Calculated properties

crystal  space group  method  result
Mo₅W  C2/m, no. 12  r²SCAN  unscreened plasma energy of free electrons 8.08 eV; lowest plasmon 11.03 eV; sunlight absorbed by an opaque piece 34 %; daylight through a 10 nm film 14 %; width of hyperbolic range 0.00 eV; mean interband ε2 from 800 to 2500 nm 19
LaMg₉Rh₃  C2/m, no. 12  r²SCAN  unscreened plasma energy of free electrons 3.23 eV; least unscreened plasma energy over polarisations 2.69 eV; lowest plasmon 11.49 eV; plasmonic quality −ε1/ε2 at 633 nm 0.52; sunlight absorbed by an opaque piece 33 %; daylight through a 10 nm film 29 %
Nb₂Ta₅  I4/mmm, no. 139  r²SCAN  unscreened plasma energy of free electrons 7.97 eV; least unscreened plasma energy over polarisations 7.36 eV; lowest plasmon 22.39 eV; plasmonic quality −ε1/ε2 at 633 nm 0.42; sunlight absorbed by an opaque piece 31 %; daylight through a 10 nm film 38 %
Al₁₄GaZn  Amm2, no. 38  r²SCAN  unscreened plasma energy of free electrons 9.74 eV; least unscreened plasma energy over polarisations 9.40 eV; lowest plasmon 15.70 eV; plasmonic quality −ε1/ε2 at 633 nm 2.7; sunlight absorbed by an opaque piece 8 %; daylight through a 10 nm film 7 %
Y₂Zn  I4/mmm, no. 139  r²SCAN  unscreened plasma energy of free electrons 2.59 eV; lowest plasmon 12.61 eV; plasmonic quality −ε1/ε2 at 633 nm 0.11; sunlight absorbed by an opaque piece 45 %; daylight through a 10 nm film 32 %; mean interband ε2 from 800 to 2500 nm 34
YRuB4  Pbam  r²SCAN  unscreened plasma energy of free electrons 2.76 eV; least unscreened plasma energy over polarisations 2.54 eV; lowest plasmon 20.58 eV; sunlight absorbed by an opaque piece 54 %; daylight through a 10 nm film 28 %; width of hyperbolic range 0.00 eV
Mg2Ir2PdZn5  P4/mbm  r²SCAN  unscreened plasma energy of free electrons 4.01 eV; least unscreened plasma energy over polarisations 3.56 eV; lowest plasmon 14.13 eV; plasmonic quality −ε1/ε2 at 633 nm 0.48; sunlight absorbed by an opaque piece 40 %; daylight through a 10 nm film 36 %
AlGa₂Sc₂  Fdd2, no. 43  r²SCAN  unscreened plasma energy of free electrons 3.27 eV; least unscreened plasma energy over polarisations 2.38 eV; lowest plasmon 14.49 eV; plasmonic quality −ε1/ε2 at 633 nm 0.29; sunlight absorbed by an opaque piece 41 %; daylight through a 10 nm film 31 %
Ba₂GeSiZn₂  P6̄m2, no. 187  r²SCAN  unscreened plasma energy of free electrons 1.99 eV; least unscreened plasma energy over polarisations 1.14 eV; lowest plasmon 10.72 eV; sunlight absorbed by an opaque piece 59 %; daylight through a 10 nm film 41 %; width of hyperbolic range 0.00 eV
Sr2Cu3InGe4  P-4m2  r²SCAN  unscreened plasma energy of free electrons 4.32 eV; least unscreened plasma energy over polarisations 2.75 eV; lowest plasmon 13.46 eV; sunlight absorbed by an opaque piece 45 %; daylight through a 10 nm film 30 %; width of hyperbolic range 0.00 eV
MoFe4Rh  F-43m  r²SCAN  unscreened plasma energy of free electrons 3.17 eV; lowest plasmon 9.84 eV; plasmonic quality −ε1/ε2 at 633 nm 0.07; sunlight absorbed by an opaque piece 36 %; daylight through a 10 nm film 13 %; mean interband ε2 from 800 to 2500 nm 55
CaGeNi  P2₁/c, no. 14  r²SCAN  unscreened plasma energy of free electrons 2.53 eV; least unscreened plasma energy over polarisations 1.96 eV; lowest plasmon 13.67 eV; plasmonic quality −ε1/ε2 at 633 nm 0.15; sunlight absorbed by an opaque piece 46 %; daylight through a 10 nm film 32 %
SrRhPt2Ga4  R-3m  r²SCAN  unscreened plasma energy of free electrons 4.67 eV; least unscreened plasma energy over polarisations 2.36 eV; lowest plasmon 14.32 eV; plasmonic quality −ε1/ε2 at 633 nm 0.02; sunlight absorbed by an opaque piece 44 %; daylight through a 10 nm film 33 %
Pd₄Sb₃Sr₂Y  P4̄m2, no. 115  r²SCAN  unscreened plasma energy of free electrons 3.05 eV; least unscreened plasma energy over polarisations 2.55 eV; lowest plasmon 12.77 eV; sunlight absorbed by an opaque piece 53 %; daylight through a 10 nm film 42 %; width of hyperbolic range 0.00 eV
PdCu7  Fm-3m  r²SCAN  unscreened plasma energy of free electrons 6.75 eV; plasmonic quality −ε1/ε2 at 633 nm 0.95; sunlight absorbed by an opaque piece 25 %; daylight through a 10 nm film 31 %; mean interband ε2 from 800 to 2500 nm 46
AuSSe₂Sn₄  P2/m, no. 10  r2SCAN+rVV10  unscreened plasma energy of free electrons 4.72 eV; least unscreened plasma energy over polarisations 4.55 eV; lowest plasmon 15.81 eV; plasmonic quality −ε1/ε2 at 633 nm 0.16; sunlight absorbed by an opaque piece 36 %; daylight through a 10 nm film 19 %
Ni₁₂P₇Pr₂  P6̄, no. 174  r²SCAN  unscreened plasma energy of free electrons 2.05 eV; least unscreened plasma energy over polarisations 1.37 eV; lowest plasmon 18.10 eV; plasmonic quality −ε1/ε2 at 633 nm 0.05; sunlight absorbed by an opaque piece 45 %; daylight through a 10 nm film 34 %
HoGa3  R-3m  r²SCAN  unscreened plasma energy of free electrons 4.21 eV; least unscreened plasma energy over polarisations 3.89 eV; lowest plasmon 14.35 eV; plasmonic quality −ε1/ε2 at 633 nm 0.48; sunlight absorbed by an opaque piece 29 %; daylight through a 10 nm film 13 %
BaO₆Ta₄  P4/mmm, no. 123  r²SCAN  unscreened plasma energy of free electrons 3.30 eV; least unscreened plasma energy over polarisations 2.76 eV; lowest plasmon 11.08 eV; sunlight absorbed by an opaque piece 63 %; daylight through a 10 nm film 39 %; width of hyperbolic range 0.00 eV
CoNiSnZn  F4̄3m, no. 216  r²SCAN  unscreened plasma energy of free electrons 6.21 eV; lowest plasmon 17.64 eV; sunlight absorbed by an opaque piece 44 %; daylight through a 10 nm film 28 %; mean interband ε2 from 800 to 2500 nm 8.5
ordered Zr₁.₅Ti₀.₅Cu  P4mm, no. 99  r²SCAN  unscreened plasma energy of free electrons 3.24 eV; least unscreened plasma energy over polarisations 2.61 eV; lowest plasmon 15.62 eV; plasmonic quality −ε1/ε2 at 633 nm 0.05; sunlight absorbed by an opaque piece 38 %; daylight through a 10 nm film 17 %
La4SnTe3  I4/mmm  r2SCAN+rVV10  unscreened plasma energy of free electrons 3.56 eV; least unscreened plasma energy over polarisations 3.40 eV; sunlight absorbed by an opaque piece 62 %; daylight through a 10 nm film 48 %; mean interband ε2 from 800 to 2500 nm 5.6
Pd5ZnSi  P4/mmm  r²SCAN  unscreened plasma energy of free electrons 5.61 eV; least unscreened plasma energy over polarisations 5.42 eV; plasmonic quality −ε1/ε2 at 633 nm 0.21; sunlight absorbed by an opaque piece 38 %; daylight through a 10 nm film 23 %; width of hyperbolic range 0.00 eV
Bi₂Mg₈Sn  C2/m, no. 12  r²SCAN  unscreened plasma energy of free electrons 4.73 eV; least unscreened plasma energy over polarisations 4.16 eV; lowest plasmon 12.30 eV; plasmonic quality −ε1/ε2 at 633 nm 0.36; sunlight absorbed by an opaque piece 30 %; daylight through a 10 nm film 15 %